Calculated properties

inverse perovskite Ba3SiO was studied in HSE06 hybrid DFT, where its theoretical smallest direct band-gap energy Eg,dir equals 0.60 eV. lithium potassium sulfate (KLiSO4) (Pna2_1) was studied in r2SCAN meta-GGA, where its energy separation ΔE to the next valence band equals 0.00 eV. Cd2Pb2SSe2Te (Amm2) was studied in HSE06 hybrid DFT, where its ΔEf equals -0.48 eV per atom. Within r2SCAN meta-GGA, La6MnGe2S14 (P3) (temperature: 300 K) is found to have an ω at 50% κph accumulation (100 nm grains) of 43 cm^-1 and an ω at 90% κph accumulation (100 nm grains) of 81 cm^-1. CdZn4S5 (P3m1) was studied in r2SCAN meta-GGA, where its density ρ equals 4.29 g/cm3, its energy above the convex hull of competing phases equals 23 meV atom⁻¹ and its cohesive energy Ec equals 3.10 eV per atom. Pd2CuZn3 (P4/mmm) was studied in r2SCAN meta-GGA, where its ħΩ_p equals 7.2 eV, its ⟨v_F²⟩^(1/2) equals 1.04 ×10⁶ m/s, its electron–phonon coupling-weighted log-average phonon energy ħω_log equals 12 meV, its ħω̄_2 equals 15 meV, its EPC constant λ × second moment of the phonon energy ⟨ω²⟩ equals 60 meV² and its λ-weighted median phonon energy equals 13 meV. AgTeO3 (P2_1/c) was studied in r2SCAN meta-GGA, where its mean Bader effective charge QB of Ag equals 0.69 e, its mean Bader effective charge QB of Te equals 2.89 e and its mean Bader effective charge QB of O equals -1.19 e. Within LAK, a (11-20) slab of SrAuP (P6_3/mmc) (6.5-Å-thick slab) is found to have a surface EA of 3.70 eV. A (11-20) slab of NiCuAl3 (R3m) (4.2-Å-thick slab) was studied in r2SCAN meta-GGA (remark: doubtful), where its electronic DOS in a window of about ±0.2 eV centered on the Fermi energy equals 0.706 states/eV per atom. Within r2SCAN meta-GGA, KAg3S2 (Fd-3m) is found to have a band gap pressure coefficient of 26.8 meV/GPa, a theoretical band gap volume deformation potential of -0.65 eV, a theoretical volume deformation potential of the minimum direct band gap of -0.65 eV and a bulk modulus of 24.1 GPa. Within r²SCAN+rVV10, CsNaNpTe3 (P2_1/m) is found to have a Na–Te nearest-neighbor distance of 2.99 Å, a Np–Te nearest-neighbor distance of 3.01 Å and a Cs–Te nearest-neighbor distance of 3.81 Å. A (10-10) slab of WRh3 (P6_3/mmc) (9.4-Å-thick slab) was studied in DFT (PBEsol), where its E_vac − EF equals 4.96 eV. Within r²SCAN shifted to the HSE06 gap, Yb3AgO6 (P-1) is found to have a n(0) of 2.35, an electronic contribution to the dielectric constant of 5.50, an index of refraction at 589 nm of 2.67, a zero-frequency electronic birefringence Δn(0) of 0.494, a birefringence Δn at 589 nm of 0.823 and a threshold energy for direct absorption of 1 per micrometer of 2.18 eV. Cu3TaSe2S2 (Cmm2) (at 300 K) was studied in r2SCAN meta-GGA, where its size of cubic forces relative to harmonic forces in per cent for classical thermal motion equals 19, its four-phonon share of heat-carrying phonon scattering in per cent equals 12 and its percentage of lattice thermal conductivity from wave-like tunnelling equals 1. Within r2SCAN meta-GGA, InRuO4 (P2/c) is found to have a K0 of 188 GPa. CuCmOS (P4/nmm) was studied in r2SCAN meta-GGA, where its energy above the hull (EAH) equals 4 meV atom⁻¹, its cohesive energy Ec equals 5.49 eV per atom, its density ρ equals 9.40 g/cm3, its net magnetisation equals 0.00 μB per formula unit and its E_form (SOC) equals -2.103 eV per atom. Within r2SCAN meta-GGA, AgPtSbO6 (P-31c) is found to have a DOS at the Fermi level of 0.30 per eV per atom. Within r²SCAN+rVV10 with HSE06 band edges, orthorhombic PdS2 (001) with a hexagonal PtSb (10-10) overlayer (remark: this method failed a lab check: a barrier's change between two metals on one substrate) is found to have an n-type Schottky barrier height of 0.33 eV and a p-type Schottky barrier height of 0.58 eV. Within AMSET without the carriers' screening of phonons (r²SCAN's bands fitted to HSE06's, with spin-orbit coupling), Ba2AuP (Cmcm) is found to have a Fröhlich scattering fraction for holes in the impurity-free crystal at 600 K of 97 %, a thermoelectric power factor (PF) anisotropy ratio, best/worst axis, with hole doping optimized for the best axis (AMSET, T = 600 K) of 2.6, a p-type PF_max (AMSET, best axis, 600 K) of 30.1 μW/(cm K²), an electrical conductivity σ computed with AMSET for 10¹⁹ cm⁻³ hole doping at 600 K of 77 S/cm and an AMSET carrier mobility at a p-type doping level of 10¹⁹ cm⁻³ and T = 600 K of 48 cm2/V·s. Fe5Ni4Cu (P-1) was studied in r²SCAN + SOC, where its magnetocrystalline anisotropy coefficient equals 1.11 MJ/m³, its anisotropy energy E_ani equals 0.087 meV per magnetic atom, its anisotropy field equals 1.6 T, its magnetic hardness parameter equals 0.66, its theoretical limit of the magnetic energy product (BH)_max equals 628 kJ/m³ and its net spin magnetization equals 1.78 T. Ti3C (R-3c) was studied in DFT (PBEsol), where its electronic DOS in a window of about ±0.2 eV centered on the Fermi energy equals 0.815 states/eV per atom. Hg3Au2Ir3Te6 (Cmcm) was studied in r2SCAN meta-GGA, where its net magnetization equals 0.00 μB/atom. Within r²SCAN+rVV10, TiNiAs (Pnma) is found to have a net magnetization of 0.00 μB/atom. MgB (R-3m) was studied in r²SCAN+rVV10, where its theoretical band-gap energy equals 0.00 eV.